Task: estimate the r²SCAN+U result for AgMnF4 (space group I4_1md, no. 109).
Answer: Bader partial charge averaged over Ag sites 0.86 e, Bader partial charge averaged over Mn sites 2.02 e and Bader partial charge averaged over F sites -0.72 e

Q: What does r2SCAN give for MgPd2Sn2 (space group Pmmn, no. 59)?
A: The Bader partial charge averaged over Mg sites is 1.60 e, the Bader partial charge averaged over Pd sites is -1.07 e and the Bader partial charge averaged over Sn sites is 0.26 e.

Q: What does r²SCAN+rVV10 give for Na2PbHfCl8 (space group P2/m, no. 10)?
A: The Bader partial charge averaged over Na sites is 0.89 e, the Bader partial charge averaged over Pb sites is 1.37 e, the Bader partial charge averaged over Hf sites is 2.51 e and the Bader partial charge averaged over Cl sites is -0.71 e.

Q: What does r²SCAN+rVV10 give for AgW2O2F9 (space group P2/c, no. 13)?
A: The Bader partial charge averaged over Ag sites is 0.89 e, the Bader partial charge averaged over W sites is 3.29 e, the Bader partial charge averaged over O sites is -0.79 e and the Bader partial charge averaged over F sites is -0.65 e.

Q: What does r2SCAN give for SrMgAsH (space group P4/nmm, no. 129)?
A: The Bader partial charge averaged over Sr sites is 1.50 e, the Bader partial charge averaged over Mg sites is 1.58 e, the Bader partial charge averaged over As sites is -2.32 e and the Bader partial charge averaged over H sites is -0.76 e.

Task: estimate the r²SCAN+rVV10 result for La2SnBi (space group Cmcm, no. 63).
Answer: Bader partial charge averaged over La sites 1.43 e, Bader partial charge averaged over Sn sites -1.28 e and Bader partial charge averaged over Bi sites -1.59 e

Task: estimate the r2SCAN result for Ca3SeS2 (space group P-3m1, no. 164).
Answer: Bader partial charge averaged over Ca sites 1.52 e, Bader partial charge averaged over Se sites -1.49 e and Bader partial charge averaged over S sites -1.53 e

Q: What does r2SCAN give for PtAuSn2 (space group Pmmn, no. 59)?
A: The Bader partial charge averaged over Pt sites is -1.05 e, the Bader partial charge averaged over Au sites is -0.58 e and the Bader partial charge averaged over Sn sites is 0.81 e.